First-principles data

W₂N₃ (Cm) by r2SCAN => volume of the unit cell (Z = 4) 217.4 Å³
GeSn₆C (Amm2) by LDA => unit-cell volume 431.5 Å³, number of atoms in the cell 16, volume per atom 26.97 Å³
LuZrCoNiAl (Pmm2) by MACE-MPA-0 (machine-learned potential) => unit cell volume 168.2 Å³, number of atoms in the cell 10
Au₂Mg₂Ca₃P₄ (P-3m1) by r²SCAN+rVV10 => unit cell volume (Z = 1) 230.4 Å³